- TiGeO4 (I4_1/a): DFT-r2SCAN volume of the unit cell 227.2 Å³, number of atoms in the cell 24
- Sr2PdCmO6 (P2_1/c): DFT-r2SCAN volume of the unit cell (20 atoms) 277.2 Å³